{"formula": "monolayer InOCl stacked on monolayer SnS2", "xc": "r²SCAN+rVV10", "E_bind [meV/Å²]": 9.69, "interlayer distance [Å]": 3.35, "interface dipole energy [eV]": -0.00981}
{"formula": "K2Sc2UTe6", "sg": "C2/m", "xc": "r²SCAN+rVV10", "average Bader volume of K [Å^3]": 22.9, "average Bader volume of Sc [Å^3]": 12.0, "average Bader volume of U [Å^3]": 22.6, "average Bader volume of Te [Å^3]": 48.6}